compound & symmetry & system & method & remark & result \\
\hline
RbNa2P & Pmmn & same cell size and shape as CsNa2P & PBEsol+D3(BJ) & - & lowest zone-center optical phonon frequency (negative if imaginary) 58.95 cm⁻¹ \\
Al0.625Ga0.375As0.125P0.875/GaAs0.5P0.5 heterojunction, coherently strained to (110)-oriented Al0.375Ga0.625P & - & - & HSE06 + SOC & - & CBO (GaAs0.5P0.5 relative to Al0.625Ga0.375As0.125P0.875) 0.288 eV; VBO (Al0.625Ga0.375As0.125P0.875 relative to GaAs0.5P0.5) -0.651 eV; computed Eg(Al0.625Ga0.375As0.125P0.875) 2.087 eV; computed Eg(GaAs0.5P0.5) 1.723 eV \\
TiVO3 & R3c & - & GGA-PBEsol & not the ground state; doubtful & volume per atom 9.8 A^3/atom \\
MoRh2Zn2 & Cmmm & - & r²SCAN & - & ε2^inter(3 eV) 19; ε2^inter(5 eV) 7.9 \\